We ran PBEsol with spin–orbit coupling on Ta4C3 (space group R3m) and found that its electron phonon coupling lambda is 0.24, its three lowest branches share of lambda is 27 %, its superconducting temperature is 0.00 K, its superconducting temperature anisotropic is 0.00 K, its Sommerfeld coefficient with phonon enhancement is 4.3 mJ/(K² mol of formula units) and its states of both spins at Fermi level is 0.21 per eV per atom.
When rhombohedral Nb1 O6 Sc1 Sr2 (space group R-3) is calculated with HSE, the calculated band gap is 4.63 eV.
We ran r²SCAN on tetragonal Al1 Ir2 Zn1 (space group P4/mmm) and found that its phonon energy below which half of the resistivity at 77 K lies is 13 meV.
When C8H6BCl2N (space group P-1) is calculated with r2SCAN+rVV10, the electron effective mass is 9.50 m_e.
When BaRu4Sb12 (space group Im-3) is calculated with r²SCAN, the mean linear thermal expansion (100 K) is 6.4 ppm/K, the mean linear thermal expansion (200 K) is 8.6 ppm/K, the mean linear thermal expansion (300 K) is 9.1 ppm/K, the mean linear thermal expansion (400 K) is 9.3 ppm/K, the mean linear thermal expansion (500 K) is 9.5 ppm/K and the mean linear thermal expansion (700 K) is 9.7 ppm/K.
When monoclinic Ag3 Cl2 Po2 (space group C2/m) is calculated with r2SCAN+rVV10, the field gradient Vzz (Po) is 96.7 ×10²¹ V/m², the field gradient's asymmetry (Po) is 0.75, the field gradient Vzz (Cl) is 5.16 ×10²¹ V/m², the field gradient's asymmetry (Cl) is 0.66, the quadrupole coupling size (Cl) is 10.2 MHz and the highest NQR line (Cl) is 5.45 MHz.
When monoclinic N6 Sc3 Ta1 Ti2 (space group C2/m) is calculated with r²SCAN, the electrons per atom (filled shells, Sc 3d) is 1.6, the band centre from the Fermi level (filled shells, Sc 3d) is -4.28 eV, the electrons per atom (filled shells, Ti 3d) is 2.4, the band centre from the Fermi level (filled shells, Ti 3d) is -3.81 eV, the electrons per atom (filled shells, Ta 5d) is 3.0 and the band centre from the Fermi level (filled shells, Ta 5d) is -4.93 eV.
We ran r²SCAN on hexagonal Ag2 Cu1 In3 Mg3 (space group P-62m) and found that its elastic constant (C11) is 125 GPa, its elastic constant (C12) is 46.8 GPa, its elastic constant (C13) is 50.5 GPa, its elastic constant (C33) is 75.1 GPa and its elastic constant (C44) is 25.0 GPa.